Calculated properties

DFT (r2SCAN) run on monoclinic Fe₂Pd₅Au₂ in C2/m finished: log moment slope with log volume = 0.23, hydrostatic bulk modulus = 170 GPa
DFT (r2SCAN) run on tetragonal TiV₂Pt₉ in P4/mmm finished: log moment slope with log volume = 0.88, hydrostatic bulk modulus = 251 GPa
DFT (r2SCAN) run on Cr6GaGe in Pm-3 finished: log moment slope with log volume = 2.57
DFT (r2SCAN) run on tetragonal TbFeSi in P4/nmm (remark: 4f moments left out) finished: log moment slope with log volume = 0.91, hydrostatic bulk modulus = 92.9 GPa